DFT results

- CuGeAsSe [R3m]: r²SCAN root-mean-square displacement of Cu along one axis at 298 K 0.118 Å, root-mean-square displacement of Ge along one axis at 298 K 0.092 Å, root-mean-square displacement of As along one axis at 298 K 0.090 Å, root-mean-square displacement of Se along one axis at 298 K 0.099 Å
- KLiSe [P4/nmm]: r²SCAN root-mean-square displacement of K along one axis at 298 K 0.139 Å, root-mean-square displacement of Li along one axis at 298 K 0.139 Å, root-mean-square displacement of Se along one axis at 298 K 0.112 Å
- BaSn2S5 [Pccn]: r2SCAN+rVV10 root-mean-square displacement of Ba along one axis at 298 K 0.116 Å, root-mean-square displacement of Sn along one axis at 298 K 0.103 Å, root-mean-square displacement of S along one axis at 298 K 0.111 Å
- Gd2GeI2 [P-3m1]: r2SCAN+rVV10 root-mean-square displacement of Gd along one axis at 298 K 0.094 Å, root-mean-square displacement of Ge along one axis at 298 K 0.091 Å, root-mean-square displacement of I along one axis at 298 K 0.114 Å